DFT results

Formula	Symmetry	Case	Theory	Remark	Result	measured
MAX-phase Ti$_{2}$GaC	-	element: Ga	r2SCAN, harmonic, at constant volume	-	harmonic heat capacity at 298 K by r2SCAN 79.2 J/(mol K)	-
La3ZnSi2	Cmcm	element: Zn	r2SCAN+rVV10, harmonic	-	high-to-low edge ratio of the lowest-lying vibrational band gap at the r2SCAN level (1 if no gap opens) 1.28; zero-point vibrational energy (ZPVE) from the r2SCAN meta-GGA 27.7 meV per atom; S$_{vib}$(298 K, r2SCAN) 222.6 J/(mol K); Zn phonon band center from r2SCAN 127 cm^-1; r²SCAN average force constant of zinc 68 N/m; one-dimensional root-mean-square displacement of zinc at 0 K from dispersion-corrected r2SCAN 0.0477 Å	-
CuGa$_{2}$ with Zn substituted for 3 of the 7 Cu atoms and Bi for 6 of the 14 Ga atoms	-	-	DFT-r2SCAN	it fails the test of stability	relative volume change upon formation from the pure elements -5.50 %; Δ$_{f}$H 0.0861 eV/atom; energy relative to competing phases 0.1388 eV/atom	-
LaAg$_{4}$Zn$_{8}$ intermetallic	#139	-	DFT-r2SCAN	-	energy above the convex hull 98 meV per atom; cohesive energy 2.20 eV/atom; total density of states (TDOS) at E$_{F}$ 0.49 per eV per atom; Sommerfeld constant without mass enhancement 15.1 mJ/(mol K²); density 8.09 g cm⁻³	-
Ca$_{2}$Zn$_{3}$Sn intermetallic	#69	-	DFT-r2SCAN	-	energy above the convex hull 39 meV per atom; cohesive energy 2.41 eV/atom; total density of states (TDOS) at E$_{F}$ 0.36 per eV per atom; Sommerfeld constant without mass enhancement 5.04 mJ/(mol K²); density 4.85 g cm⁻³; formation energy with SOC -0.432 eV/atom	-
A15 Mo$_{3}$Ga	-	-	DFT-r2SCAN	-	energy above the convex hull 0.0 meV per atom; cohesive energy 5.12 eV/atom; total density of states (TDOS) at E$_{F}$ 0.44 per eV per atom; Sommerfeld constant without mass enhancement 4.16 mJ/(mol K²); density 9.86 g cm⁻³	-
strontium vanadium oxide (SrV$_{4}$O$_{9}$)	#85	element: Sr	a learned potential, harmonic, on a structure that the potential relaxed and DFT didn't	-	ω$_{upper}$/ω$_{lower}$ of the lowest phonon gap (MLIP, 1 if none) 1.34; zero-point energy from a machine-learned potential 75.0 meV per atom; vibrational contribution to the entropy at T = 298 K (ML potential) 255 J/(mol K); average vibrational frequency of Sr from a machine-learning potential 146 cm^-1	-
La$_{3}$Pd$_{2}$Au$_{3}$ intermetallic	#63	-	DFT-r2SCAN	-	energy above the convex hull 0.0 meV per atom; cohesive energy 4.68 eV/atom; total density of states (TDOS) at E$_{F}$ 0.51 per eV per atom; Sommerfeld constant without mass enhancement 9.60 mJ/(mol K²); density 10.52 g cm⁻³; formation energy with SOC -0.909 eV/atom	-
HfGa$_{2}$Al$_{8}$ intermetallic	#71	-	DFT-r2SCAN	-	energy above the convex hull 67 meV per atom; cohesive energy 3.80 eV/atom; total density of states (TDOS) at E$_{F}$ 0.37 per eV per atom; Sommerfeld constant without mass enhancement 9.7 mJ/(mol K²); density 4.62 g cm⁻³; formation energy with SOC -0.097 eV/atom	-
titanium copper silicide (Ti$_{2}$CuSi$_{2}$)	#12	-	DFT-r2SCAN	-	energy above the convex hull 33 meV per atom; cohesive energy 5.15 eV/atom; total density of states (TDOS) at E$_{F}$ 0.51 per eV per atom; Sommerfeld constant without mass enhancement 6.00 mJ/(mol K²); density 5.06 g cm⁻³	-
zinc-blende Ge$_{0.5}$Si$_{0.5}$	-	-	first-order quasi-harmonic phonons in HSE06 (with r2SCAN's k-mesh correction)	-	HSE06 bulk modulus (Reuss average) at 300 K 83.4 GPa; average linear CTE (300–1000 K, HSE06) 4.9 ppm/°C; mean linear thermal expansivity α$_{V}$/3 at 300 K from HSE06 4.0 ppm/°C; Grüneisen γ (300 K, HSE06) 0.62; C$_{p}$(300 K) from HSE06 21.4 J/(mol K); rate of pressure rise with temperature at constant volume (HSE06, 300 K) 1.02 MPa/K	-
calcium phosphide (Ca$_{3}$P$_{4}$)	#43	-	DFT-r2SCAN	-	C$_{v}$(50 K) 30.8 J/(mol K); C$_{v}$(100 K) 89.6 J/(mol K); C$_{v}$(200 K) 142.1 J/(mol K); C$_{v}$(298 K) 158.2 J/(mol K); C$_{v}$(600 K) 170.1 J/(mol K); C$_{v}$(1000 K) 172.9 J/(mol K)	-
Co2N	Pnnm	+2.4% biaxial strain in the (001) plane	PBEsol+DMFT	-	electronic specific heat coefficient 15.954 mJ/(mol K²)	-
CoNi2Li	P4/mmm	-	PBEsol+DMFT	-	electronic specific heat coefficient 60.80 mJ/(mol K²)	-
Hf2CuAl3	R-3m	-	DFT-r2SCAN	-	energy above the convex hull 0.0 meV per atom; cohesive energy 5.07 eV/atom; total density of states (TDOS) at E$_{F}$ 0.58 per eV per atom; Sommerfeld constant without mass enhancement 8.16 mJ/(mol K²); density 8.46 g cm⁻³; formation energy with SOC -0.503 eV/atom	-
calcium nickel phosphide (CaNi$_{6}$P$_{4}$)	#187	-	DFT-r2SCAN	-	energy above the convex hull 75 meV per atom; cohesive energy 4.60 eV/atom; total density of states (TDOS) at E$_{F}$ 0.48 per eV per atom; Sommerfeld constant without mass enhancement 12.4 mJ/(mol K²); density 6.41 g cm⁻³	-
yttrium scandium selenide (Y$_{6}$ScSe$_{8}$)	#225	-	r2SCAN+rVV10	-	energy above the convex hull 7 meV per atom; cohesive energy 5.56 eV/atom; total density of states (TDOS) at E$_{F}$ 0.40 per eV per atom; Sommerfeld constant without mass enhancement 14.1 mJ/(mol K²); density 5.43 g cm⁻³	-
ordered Hg$_{0.25}$Zn$_{0.75}$S	#215	-	DFT-r2SCAN	-	C$_{v}$(50 K) 14.4 J/(mol K); C$_{v}$(100 K) 27.6 J/(mol K); C$_{v}$(200 K) 41.2 J/(mol K); C$_{v}$(298 K) 45.6 J/(mol K); C$_{v}$(600 K) 48.8 J/(mol K); C$_{v}$(1000 K) 49.4 J/(mol K)	-
Cu$_{9}$Be$_{4}$AuSi$_{4}$B$_{2}$S$_{20}$	#82	element: Au	r2SCAN, harmonic, at constant volume	-	harmonic heat capacity at 298 K by r2SCAN 824 J/(mol K)	-
vanadium niobium molybdenum phosphide (VNbMoP$_{3}$)	#146	ε$_{biax}$ = +0.8% in the (0001) plane	PBEsol+DMFT	-	electronic specific heat coefficient 8.628 mJ/(mol K²)	-
Nb$_{5}$Rh intermetallic	#65	-	DFT-r2SCAN	-	energy above the convex hull 29 meV per atom; cohesive energy 6.46 eV/atom; total density of states (TDOS) at E$_{F}$ 0.64 per eV per atom; Sommerfeld constant without mass enhancement 9.06 mJ/(mol K²); density 9.13 g cm⁻³	-
Y2ZnGe2	C2/m	-	DFT-r2SCAN	-	energy above the convex hull 68 meV per atom; cohesive energy 4.28 eV/atom; total density of states (TDOS) at E$_{F}$ 0.33 per eV per atom; Sommerfeld constant without mass enhancement 3.95 mJ/(mol K²); density 6.15 g cm⁻³	-
rock-salt NaF	Fm-3m	-	PBEsol, harmonic, at constant volume	-	isochoric heat capacity at T = 298 K from harmonic lattice dynamics (DFT-PBEsol) 45.2 J/(mol K)	heat capacity 46.85 J/(mol K) (298 K)
VNi$_{14}$Ga intermetallic	#123	-	DFT-r2SCAN	-	energy above the convex hull 40 meV per atom; cohesive energy 4.64 eV/atom; total density of states (TDOS) at E$_{F}$ 1.07 per eV per atom; Sommerfeld constant without mass enhancement 40.3 mJ/(mol K²); density 9.09 g cm⁻³	-
Ag$_{3}$SbTe$_{3}$	#148	-	r2SCAN+rVV10	-	vibrational entropy S$_{vib}$ at T = 50 K 82.6 J/(mol K); vibrational entropy S$_{vib}$ at T = 100 K 174.3 J/(mol K); vibrational entropy S$_{vib}$ at T = 200 K 286.3 J/(mol K); vibrational entropy S$_{vib}$ at T = 298 K 354.2 J/(mol K); vibrational entropy S$_{vib}$ at T = 600 K 475.3 J/(mol K); vibrational entropy S$_{vib}$ at T = 1000 K 564.2 J/(mol K)	-
sodium titanium fluoride (NaTiF$_{4}$)	#60	-	r2SCAN+U	-	vibrational entropy S$_{vib}$ at T = 50 K 10.8 J/(mol K); vibrational entropy S$_{vib}$ at T = 100 K 40.2 J/(mol K); vibrational entropy S$_{vib}$ at T = 200 K 100.2 J/(mol K); vibrational entropy S$_{vib}$ at T = 298 K 147.6 J/(mol K); vibrational entropy S$_{vib}$ at T = 600 K 242.4 J/(mol K); vibrational entropy S$_{vib}$ at T = 1000 K 316.8 J/(mol K)	-
ordered Hg$_{0.5}$Cd$_{0.5}$S	#156	-	r2SCAN+rVV10	-	vibrational entropy S$_{vib}$ at T = 50 K 19.4 J/(mol K); vibrational entropy S$_{vib}$ at T = 100 K 36.8 J/(mol K); vibrational entropy S$_{vib}$ at T = 200 K 63.2 J/(mol K); vibrational entropy S$_{vib}$ at T = 298 K 81.2 J/(mol K); vibrational entropy S$_{vib}$ at T = 600 K 114.8 J/(mol K); vibrational entropy S$_{vib}$ at T = 1000 K 140.0 J/(mol K)	-
HfAu2	I4/mmm	-	DFT-PBEsol	-	lowest optical phonon frequency at Γ (imaginary shown as negative) 98.90 cm^-1; isotropically averaged linear thermal expansion coefficient (TEC) at 300 K 10.03 ppm/°C; in-plane (⊥ c) coefficient of linear thermal expansion at 300 K 9.876 ppm/°C; α$_{c}$ at 300 K 10.35 ppm/°C; Grüneisen γ(300 K) 2.327; C$_{p}$(300 K) 75.63 J/(mol K)	-
amorphous TiO$_{2}$-MgO (molar ratio 51:49)	-	-	r2SCAN+rVV10	a learned potential made the glass	lattice vibrational entropy at 300 K 2.00 k_B per atom; ZPE 74.6 meV per atom	-
NaSrBO$_{3}$ (sodium strontium orthoborate)	#14	-	DFT-r2SCAN	-	vibrational entropy S$_{vib}$ at T = 50 K 7.8 J/(mol K); vibrational entropy S$_{vib}$ at T = 100 K 32.4 J/(mol K); vibrational entropy S$_{vib}$ at T = 200 K 82.8 J/(mol K); vibrational entropy S$_{vib}$ at T = 298 K 122.4 J/(mol K); vibrational entropy S$_{vib}$ at T = 600 K 206.4 J/(mol K); vibrational entropy S$_{vib}$ at T = 1000 K 276.6 J/(mol K)	-
magnesium cobalt phosphide (MgCo$_{4}$P$_{2}$)	#136	-	DFT-r2SCAN	-	energy above the convex hull 94 meV per atom; cohesive energy 4.29 eV/atom; total density of states (TDOS) at E$_{F}$ 0.58 per eV per atom; Sommerfeld constant without mass enhancement 9.59 mJ/(mol K²); density 6.51 g cm⁻³	-
zirconium vanadium phosphide (ZrV$_{2}$P)	#63	-	DFT-r2SCAN	-	energy above the convex hull 45 meV per atom; cohesive energy 5.47 eV/atom; total density of states (TDOS) at E$_{F}$ 0.46 per eV per atom; Sommerfeld constant without mass enhancement 4.32 mJ/(mol K²); density 6.13 g cm⁻³	-